formula & symmetry & functional & remark & result \\
\hline
HfTaAlC & P-6m2 & r2SCAN & - & conventional cell volume (Z = 2) 122.0 Å³; volume per atom 15.25 Å³ \\
triclinic GeSiTe3 & P-1 & r2SCAN+rVV10 & - & conventional cell volume 349.7 Å³; number of formula units Z 2; volume per atom 34.97 Å³ \\
rhombohedral SrCa3O4 & R-3m & r2SCAN & - & conventional cell volume (hexagonal axes) 349.7 Å³; number of atoms in the cell 24; volume per atom 14.57 Å³ \\
TiPtHg & P4/nmm & rMS-RPBEl & - & conventional cell volume 105.6 Å³; number of atoms in the cell 6 \\
cubic TiMn2Ga & Fm-3m & OFR2 & doubtful & conventional cell volume (Z = 4) 203.0 Å³; volume per atom 12.69 Å³ \\
hexagonal Zr2PbP & P6_3/mmc & r2SCAN & - & conventional cell volume (8 atoms) 174.8 Å³ \\
tetragonal Sr2SiAl7 & P-4m2 & LDA & - & conventional cell volume 209.6 Å³; number of atoms in the cell 10 \\
monoclinic Y3SnTe2 & C2/c & r2SCAN+rVV10 & - & conventional cell volume 706.6 Å³; number of formula units Z 4 \\